Calculated properties

triclinic MoWO5 (P-1) by PET-OMat, harmonic, at constant volume, on a structure that the potential relaxed and DFT didn't => harmonic vibrational heat capacity at T = 298 K using a machine-learning force field (MLFF) 131.6 J/(mol K)
monoclinic Zn2Au7Ca2 (C2/m) by r²SCAN => energy above the convex hull 61 meV atom⁻¹, cohesive energy 3.31 eV per atom, D(EF) 0.34 per eV per atom, bare electronic specific heat coefficient γ 8.8 mJ/(mol K²), volumetric mass density 11.71 g/cm^3, formation enthalpy with spin-orbit coupling -0.493 eV per atom
rhombohedral BiSbPo3 (R3m) by r²SCAN+rVV10 => cohesive energy 2.63 eV per atom, D(EF) 0.005 per eV per atom, bare electronic specific heat coefficient γ 0.060 mJ/(mol K²), volumetric mass density 8.90 g/cm^3, formation enthalpy with spin-orbit coupling -0.043 eV per atom
Sc4MnGa3 (R-3m) by r²SCAN => energy above the convex hull 78 meV atom⁻¹, cohesive energy 3.99 eV per atom, D(EF) 0.70 per eV per atom, bare electronic specific heat coefficient γ 13.12 mJ/(mol K²), volumetric mass density 4.88 g/cm^3
Ti2GaSi3 (Amm2) by PBEsol+DMFT => γ 5.232 mJ/(mol K²)
monoclinic In2CaBa2As4 (C2/m) by r²SCAN+rVV10 => vibrational contribution to the entropy at 50 K 59.4 J/(mol K), vibrational contribution to the entropy at 100 K 155.7 J/(mol K), vibrational contribution to the entropy at 200 K 288.9 J/(mol K), vibrational contribution to the entropy at 298 K 374.4 J/(mol K), vibrational contribution to the entropy at 600 K 528.3 J/(mol K), vibrational contribution to the entropy at 1000 K 642.6 J/(mol K)
monoclinic ThCu2K2S4 (C2/m) by r²SCAN => isochoric heat capacity CV at T = 50 K 75.6 J/(mol K), isochoric heat capacity CV at T = 100 K 147.6 J/(mol K), isochoric heat capacity CV at T = 200 K 198.0 J/(mol K), isochoric heat capacity CV at T = 298 K 211.5 J/(mol K), isochoric heat capacity CV at T = 600 K 221.4 J/(mol K), isochoric heat capacity CV at T = 1000 K 223.2 J/(mol K)
tetragonal Al2PtNi (I-4m2) by PBEsol+DMFT => γ 2.452 mJ/(mol K²)
orthorhombic LaCa3S4 (Cmmm) by r²SCAN => energy above the convex hull 48 meV atom⁻¹, cohesive energy 5.16 eV per atom, D(EF) 0.25 per eV per atom, bare electronic specific heat coefficient γ 4.64 mJ/(mol K²), volumetric mass density 3.39 g/cm^3
Hf5Ru6Al (Immm) by r²SCAN => energy above the convex hull 0.0 meV atom⁻¹, cohesive energy 6.96 eV per atom, D(EF) 0.19 per eV per atom, bare electronic specific heat coefficient γ 5.3 mJ/(mol K²), volumetric mass density 12.96 g/cm^3, formation enthalpy with spin-orbit coupling -0.868 eV per atom
rhombohedral B3AsSe2 (R3m) by r²SCAN+rVV10, harmonic, at constant volume => harmonic heat capacity CV at 298 K (r2SCAN) 105.6 J/(mol K)
tetragonal RhNb14Ta (P4/mmm) by r²SCAN => energy above the convex hull 1 meV atom⁻¹, cohesive energy 6.56 eV per atom, D(EF) 1.05 per eV per atom, bare electronic specific heat coefficient γ 39.5 mJ/(mol K²), volumetric mass density 9.30 g/cm^3, formation enthalpy with spin-orbit coupling -0.093 eV per atom
monoclinic HoSeO3F (P21/c) by r²SCAN => isochoric heat capacity CV at T = 50 K 23.4 J/(mol K), isochoric heat capacity CV at T = 100 K 57.0 J/(mol K), isochoric heat capacity CV at T = 200 K 97.2 J/(mol K), isochoric heat capacity CV at T = 298 K 117.6 J/(mol K), isochoric heat capacity CV at T = 600 K 139.2 J/(mol K), isochoric heat capacity CV at T = 1000 K 145.8 J/(mol K)
Nb6CuAsP (P-6) by PBEsol+DMFT => γ 23.139 mJ/(mol K²)
monoclinic ZnPd6Sr2As (C2/m) by r²SCAN => energy above the convex hull 101 meV atom⁻¹, cohesive energy 3.85 eV per atom, D(EF) 0.32 per eV per atom, bare electronic specific heat coefficient γ 7.5 mJ/(mol K²), volumetric mass density 7.62 g/cm^3
tetragonal Ba2S3 (I41md) by r²SCAN+rVV10 => vibrational contribution to the entropy at 50 K 30.0 J/(mol K), vibrational contribution to the entropy at 100 K 77.0 J/(mol K), vibrational contribution to the entropy at 200 K 145.5 J/(mol K), vibrational contribution to the entropy at 298 K 191.0 J/(mol K), vibrational contribution to the entropy at 600 K 275.5 J/(mol K), vibrational contribution to the entropy at 1000 K 338.5 J/(mol K)
orthorhombic GeTeSe (Pmm2) by r²SCAN+rVV10 => energy above the convex hull 71 meV atom⁻¹, cohesive energy 3.19 eV per atom, D(EF) 0.28 per eV per atom, bare electronic specific heat coefficient γ 1.95 mJ/(mol K²), volumetric mass density 5.41 g/cm^3, formation enthalpy with spin-orbit coupling -0.103 eV per atom [measured: GeTeSe (β): density 5.2 g/cm³ (phase obtained by shock compression)]
Hf3MoRu2 (P4/mmm) by PBEsol+DMFT => γ 10.374 mJ/(mol K²)
orthorhombic Cu3Zr2Sc3 (Immm) by r²SCAN => energy above the convex hull 49 meV atom⁻¹, cohesive energy 4.55 eV per atom, D(EF) 0.82 per eV per atom, bare electronic specific heat coefficient γ 15.52 mJ/(mol K²), volumetric mass density 5.64 g/cm^3
hexagonal Pt3BaGe2 (P6/mmm) by a learned potential, harmonic, at constant volume, on a structure that the potential relaxed and DFT didn't => harmonic vibrational heat capacity at T = 298 K using a machine-learning force field (MLFF) 145.2 J/(mol K)
tetragonal Bi2OS2 (P4/nmm) by r²SCAN+rVV10 => isochoric heat capacity CV at T = 50 K 43.5 J/(mol K), isochoric heat capacity CV at T = 100 K 77.0 J/(mol K), isochoric heat capacity CV at T = 200 K 105.0 J/(mol K), isochoric heat capacity CV at T = 298 K 114.5 J/(mol K), isochoric heat capacity CV at T = 600 K 122.0 J/(mol K), isochoric heat capacity CV at T = 1000 K 123.5 J/(mol K)
orthorhombic VTiO4 (Imm2), (010) facet, 3.8 Å slab by PBEsol+DMFT => γ 20.688 mJ/(mol K²)
orthorhombic BiSnMgLa (Pmmm) by r²SCAN+rVV10 => energy above the convex hull 142 meV atom⁻¹, cohesive energy 3.63 eV per atom, D(EF) 0.53 per eV per atom, bare electronic specific heat coefficient γ 5.04 mJ/(mol K²), volumetric mass density 7.30 g/cm^3, formation enthalpy with spin-orbit coupling -0.604 eV per atom
YPd6In5 (Cmmm) by r²SCAN => energy above the convex hull 18 meV atom⁻¹, cohesive energy 4.06 eV per atom, D(EF) 0.33 per eV per atom, bare electronic specific heat coefficient γ 9.2 mJ/(mol K²), volumetric mass density 9.98 g/cm^3